Within r2SCAN+rVV10, an YGe(001) (Cmcm)/GaN(10-10) (P6_3mc) junction is found to have a shortest nearest-neighbour distance across the interface of 2.26 Å and a potential step due to the interface dipole of -1.13 eV.
Fm-3m Cu(100) on I-42d ZnGeAs2(100) was studied in r2SCAN+rVV10, where its shortest nearest-neighbour distance across the interface equals 2.37 Å and its potential step due to the interface dipole equals 0.471 eV.
an Au(111) (Fm-3m)/Sm2O2S(0001) (P-3m1) junction was studied in r2SCAN+rVV10, where its shortest nearest-neighbour distance across the interface equals 2.44 Å and its potential step due to the interface dipole equals 1.11 eV.
P42/mnm IrO2(110) on P42/mnm TiO2(100), fit 3 was studied in r2SCAN+rVV10, where its shortest nearest-neighbour distance across the interface equals 1.90 Å and its potential step due to the interface dipole equals -0.144 eV.
I4/mmm TaNi2(001) on 6H SiC(10-10) was studied in r2SCAN+rVV10, where its shortest nearest-neighbour distance across the interface equals 2.02 Å and its potential step due to the interface dipole equals -0.07 eV.
Within r2SCAN+rVV10, a Pd(111) (Fm-3m)/BeSe(111)A (F-43m) junction is found to have a shortest nearest-neighbour distance across the interface of 2.29 Å and a potential step due to the interface dipole of 1.03 eV.
P-43m Cu3TaS4(100) on I-4 Cu2ZnSnS4(001) was studied in r2SCAN+rVV10, where its shortest nearest-neighbour distance across the interface equals 2.26 Å.
Within r2SCAN+rVV10, a ZrSiSe(001) (P4/nmm)/Lu2O3(100) (Ia-3) junction is found to have a shortest nearest-neighbour distance across the interface of 2.02 Å and a potential step due to the interface dipole of 0.52 eV.
Within r2SCAN+rVV10, a LaS(100) (Fm-3m)/Cu2O(110) (Pn-3m) junction is found to have a shortest nearest-neighbour distance across the interface of 2.22 Å.
Within r2SCAN+rVV10, P213 CoSi(110) on Fm-3m PbS(100), fit 2 is found to have a shortest nearest-neighbour distance across the interface of 2.27 Å and a potential step due to the interface dipole of 0.939 eV.
a MgAu(110) (Pm-3m)/InGa3N4(010) (Cm) [wurtzite (11-20)] junction was studied in r2SCAN+rVV10, where its shortest nearest-neighbour distance across the interface equals 1.98 Å and its potential step due to the interface dipole equals -0.77 eV.
a Ti5Si3(0001) (P6_3/mcm)/HfO2(101) (P4_2/nmc) junction was studied in r2SCAN+rVV10, where its shortest nearest-neighbour distance across the interface equals 2.05 Å and its potential step due to the interface dipole equals -0.692 eV.
a Ta2Ni(101) (I4/mcm)/La2SiO5(10-1) (P2_1/c) junction was studied in r2SCAN+rVV10, where its shortest nearest-neighbour distance across the interface equals 2.01 Å and its potential step due to the interface dipole equals 1.80 eV.
a TaAs(001) (I4_1md)/Si2CN4(100) (Aea2) junction was studied in r2SCAN+rVV10, where its shortest nearest-neighbour distance across the interface equals 2.07 Å.
a PaAs2(001) (P4/nmm)/Al2O3(100) (C2/m) junction was studied in r2SCAN+rVV10, where its shortest nearest-neighbour distance across the interface equals 3.18 Å and its potential step due to the interface dipole equals -0.143 eV.
a TaN(10-10) (P-6m2)/Mg2SiO4(100) (Pnma) junction was studied in r2SCAN+rVV10, where its shortest nearest-neighbour distance across the interface equals 2.03 Å and its potential step due to the interface dipole equals 1.24 eV.
Within r2SCAN+rVV10, an Al(100) (Fm-3m)/AgCu2PS4(110) (Pmn2_1) junction, lattice match 3 is found to have a shortest nearest-neighbour distance across the interface of 2.37 Å and a potential step due to the interface dipole of -0.281 eV.
a ScB12(110) (Fm-3m)/BiI3(01-12) (R-3) junction was studied in r2SCAN+rVV10, where its shortest nearest-neighbour distance across the interface equals 2.23 Å and its potential step due to the interface dipole equals -1.11 eV.
P4/mmm MnIr(110) on I41md NbP(001) was studied in r2SCAN+rVV10, where its shortest nearest-neighbour distance across the interface equals 2.41 Å.
a LiGa(110) (Fd-3m)/Mg3P2(110) (Ia-3) junction was studied in r2SCAN+rVV10, where its shortest nearest-neighbour distance across the interface equals 2.45 Å and its potential step due to the interface dipole equals 0.46 eV.
a VB(010) (Cmcm)/ZrO2(100) (P4_2/nmc) junction was studied in r2SCAN+rVV10, where its shortest nearest-neighbour distance across the interface equals 1.83 Å and its potential step due to the interface dipole equals 0.587 eV.
a V3B4(112) (Immm)/CdSe(10-10) (P6_3mc) junction was studied in r2SCAN+rVV10, where its shortest nearest-neighbour distance across the interface equals 2.26 Å and its potential step due to the interface dipole equals 0.300 eV.
P42/mnm RuO2(101) on P-3m1 La2O3(0001) was studied in r2SCAN+rVV10, where its shortest nearest-neighbour distance across the interface equals 1.99 Å and its potential step due to the interface dipole equals 1.22 eV.
Within r2SCAN+rVV10, a MoO2(101) (P4_2/mnm)/AlSb(110) (F-43m) junction is found to have a shortest nearest-neighbour distance across the interface of 1.76 Å and a potential step due to the interface dipole of -1.06 eV.